First-principles data

orthorhombic SrLuAuSTe2 (#63) was studied in DFT (r2SCAN), where its mean atomic volume equals 27.1 Å3/atom.

Within r²SCAN+U, tetragonal Ca2UF8 (#139) is found to have a magnetic moment on the uranium atom of 1.71 μ_B.

Within r²SCAN with HSE06 band edges, Al on Be's site in ZnBeGe2N4 (I-4) is found to have a (+/0) charge transition level above the VBM of 3.79 eV and a (+/0) charge transition level below the CBM of 0.04 eV.

Within DFT (r2SCAN), hexagonal CaRu3B2 (#191) is found to have a D_calc of 7.66 g/cm^3.